Calculated properties

r²SCAN+rVV10 with HSE06 band edges predicts that the cubic CdF2(111)/chalcopyrite MgGeP2(110) heterointerface has an E_v(CdF2) - E_v(MgGeP2) of -4.40 eV and an E_c(CdF2) - E_c(MgGeP2) of -1.26 eV.
r2SCAN gives alpha-Ta5Si3 (space group I4/mcm) a DOS at E_F with SOC of 0.33 per eV per atom and a cohesive energy with SOC of 7.07 eV atom⁻¹.
r2SCAN predicts that AgIn5Ga4 (space group P4/mmm) has a crystallographic density D_x of 7.32 g/cm3.
r2SCAN predicts that Nb14WFe (space group Cmmm) has an electric field gradient V_zz at W of 15.7 ×10²¹ V/m² and an electric field gradient asymmetry η at the tungsten nucleus of 0.44.
r2SCAN predicts that B2 VRu (space group Pm-3m) has a K_0 of 250 GPa.
GLLB-SC gives CaH2F4 (space group Fddd) a conduction-band effective mass of 0.64 m0.
r²SCAN+rVV10 gives Zr4AsTe5 (space group C2/m) a K_0 of 56 GPa.
r²SCAN + SOC gives BaAg2SiTe2Se2 (space group C2) a r2SCAN gap with SOC of 0.45 eV.
r²SCAN shifted to the HSE06 gap predicts that MgZnW2N4 (space group P-3m1) has a static index of refraction (electronic only) of 3.14, an electronic part of the relative permittivity (ε_el) of 9.89, a RI at 589 nm of 3.43, a birefringence in the long-wavelength limit of 0.525, a Δn at 589 nm of 0.747 and an absorption threshold for vertical transitions at α = 1 μm⁻¹ of 2.70 eV.
r²SCAN+rVV10 predicts that MnPdTe4 (space group C2/m) has a K_0 of 48 GPa.
r2SCAN gives Rb2Na2IrO4 (space group P21/c) a DOS effective mass m_d* of the conduction band of 20 m0, a CB effective density of states at 300 K of 2.2e+21 per cm³, a separation between the lowest conduction band and the next one of the same spin of 0.00 eV, a m_dh* of 19 m0, an effective density of states in the valence band at 300 K of 2e+21 per cm³ and a spacing between the uppermost valence band and the next one of like spin of 0.00 eV.
r²SCAN+rVV10 gives Rb3CePr2Se6 (space group C2/m) a Se 4p PDOS per atom integrated over occupied states of 4.9 and an occupied Se 4p band center relative to the valence band maximum of -2.62 eV.
r²SCAN+rVV10 gives K2IrBr6 (space group Fm-3m) an ω_p of 1.54 eV, a r.m.s. Fermi speed of 2.30 ×10⁵ m/s, a λ × ρ_0 of 48.4 ×10⁻¹⁶ Ω m² and a transport spin polarization of -100 %.
MS1 predicts that Rb2CuAuC4 (space group Pmmm) has a V/N of 27.0 Å³ per atom.
r2SCAN predicts that wadeite-type Rb2TiSi3O9 has an electric field gradient V_zz at Rb of 6.55 ×10²¹ V/m², an electric field gradient asymmetry η at the rubidium nucleus of 0.00, a modulus of the rubidium nuclear quadrupole coupling e²Qq/h of 21.2 MHz, a highest nuclear quadrupole resonance frequency of rubidium of 10.6 MHz, an electric field gradient V_zz at Ti of -1.16 ×10²¹ V/m² and an electric field gradient asymmetry η at the titanium nucleus of 0.00.
r²SCAN+U predicts that RbFe(SO4)2 (space group P-3) has a one-dimensional rms displacement of Rb atoms at 298 K of 0.145 Å, a one-dimensional rms displacement of Fe atoms at 298 K of 0.089 Å, a one-dimensional rms displacement of S atoms at 298 K of 0.087 Å and a one-dimensional rms displacement of O atoms at 298 K of 0.117 Å.